Calculated properties

| Formula | Functional | Remark | Result |
|---|---|---|---|
| Ag(111)/Mg<sub>3</sub>Nb<sub>6</sub>O<sub>11</sub>(0001) interface | r²SCAN+rVV10 | this method failed a lab check: work of separation | work of separation 1.28 J m-2 |
| Fm-3m Pt(100) on I-42d CuBS2(110) | r²SCAN+rVV10 | this method failed a lab check: work of separation | work of separation 2.07 J m-2 |
| Cu(001)/BaO(001) interface | r²SCAN+rVV10 | this method failed a lab check: a work of adhesion's change between two substrates | work of separation 0.880 J m-2; effective work of adhesion min(W<sub>sep</sub>, 2γ_metal) 0.877 J m-2; equilibrium contact angle 124 deg |
| LaSe(100)/YPt<sub>2</sub>(100) interface | r²SCAN+rVV10 | - | work of separation 1.82 J m-2; shortest interfacial contact distance 2.58 Å; contact potential -2.13 eV |
| I4/mmm TiAl3(001) on R-3m YOF(0001) | r²SCAN+rVV10 | this method failed a lab check: work of separation | work of separation 0.58 J m-2 |
| CuAu(101)/MoSi<sub>2</sub>(101) interface | r²SCAN+rVV10 | - | work of separation 2.92 J m-2; effective work of adhesion min(W<sub>sep</sub>, 2γ_metal) 2.81 J m-2; equilibrium contact angle 0 deg; interfacial separation 1.82 Å |
| monoclinic PrCuS2(001) covered by cubic MgTe2(110) | r²SCAN+rVV10 | - | work of separation 0.96 J m-2; shortest interfacial contact distance 2.39 Å; interfacial dipole energy -0.25 eV |
| C2/c SrAl4O7(001) on F-43m GaN(110) | r²SCAN+rVV10 | - | work of separation 1.47 J m-2; shortest interfacial contact distance 1.90 Å; interfacial dipole energy 0.47 eV |
| Pm-3m NiAl(110) on P63/mmc La(0001) | r²SCAN+rVV10 | - | work of separation 2.57 J m-2; shortest interfacial contact distance 2.74 Å; contact potential 1.48 eV |
| TaC(100)/Ru(0001) interface, lattice match 4 | r²SCAN+rVV10 | - | work of separation 3.52 J m-2; shortest interfacial contact distance 2.07 Å; contact potential -1.42 eV |
| P63/mmc Ru(0001) on Fm-3m Co2MnSi(111) | r²SCAN+rVV10 | - | work of separation 4.50 J m-2; shortest interfacial contact distance 2.30 Å; contact potential 0.07 eV |
| HfSe<sub>3</sub>(001)/Ca<sub>3</sub>GeO(001) interface | r²SCAN+rVV10 | - | work of separation 1.29 J m-2; shortest interfacial contact distance 2.93 Å |
| ZnTe(110)/Ba<sub>3</sub>SiO<sub>5</sub>(112) interface | r²SCAN+rVV10 | - | work of separation 0.572 J m-2; shortest interfacial contact distance 1.89 Å; interfacial dipole energy 1.93 eV |
| Pna21 BiInO3(010) on Fd-3m C(110) | r²SCAN+rVV10 | - | work of separation 2.71 J m-2; shortest interfacial contact distance 1.39 Å |
| ZrMo<sub>2</sub>(111)/Th(111) interface | r²SCAN+rVV10 | - | work of separation 3.78 J m-2; shortest interfacial contact distance 2.76 Å; contact potential 1.07 eV |
| P21/m Nb2Se3(10-1) on P-43m Cu3NbSe4(110) | r²SCAN+rVV10 | this method failed a lab check: work of separation | work of separation 0.46 J m-2 |
| RbSmO<sub>2</sub>(0001)/TiO<sub>2</sub>(100) (P4<sub>2</sub>/mnm) interface, lattice match 2 | r²SCAN+rVV10 | - | work of separation 0.470 J m-2; shortest interfacial contact distance 2.96 Å; interfacial dipole energy -3.77 eV |
| LiPd(0001)/TiTe<sub>2</sub>(0001) interface | r²SCAN+rVV10 | - | work of separation 1.46 J m-2; shortest interfacial contact distance 2.57 Å; contact potential -1.33 eV |
| Ia-3 Y2O3(110) on Pm-3m SrTiO3(110) | r²SCAN+rVV10 | - | work of separation 1.33 J m-2; shortest interfacial contact distance 2.17 Å; interfacial dipole energy -0.604 eV |
| CoAl(110)/hexagonal CdS(11-20) interface | r²SCAN+rVV10 | this method failed a lab check: work of separation | work of separation 1.42 J m-2 |
| Cu(001)/B<sub>2</sub>O<sub>3</sub>(01−11) interface | r²SCAN+rVV10 | this method failed a lab check: a work of adhesion's change between two substrates | work of separation 0.34 J m-2; effective work of adhesion min(W<sub>sep</sub>, 2γ_metal) 0.34 J m-2; equilibrium contact angle 146 deg |
| R-3c AlF3(10-11) on Pnma LaBO3(100) | r²SCAN+rVV10 | - | work of separation 1.86 J m-2; shortest interfacial contact distance 1.87 Å; interfacial dipole energy 3.85 eV |
| InSe(0001) (P6<sub>3</sub>/mmc)/GdAlO<sub>3</sub>(110) interface | r²SCAN+rVV10 | - | work of separation 0.34 J m-2; shortest interfacial contact distance 3.04 Å; interfacial dipole energy -0.08 eV |
| Na(110)/V<sub>2</sub>O<sub>5</sub>(001) interface | r²SCAN+rVV10 | this method failed a lab check: work of separation | work of separation 3.01 J m-2 |